{"formula": "TbIrGe2", "sg": "No. 71", "xc": "r²SCAN", "N(EF) including spin-orbit coupling [per eV per atom]": 0.29}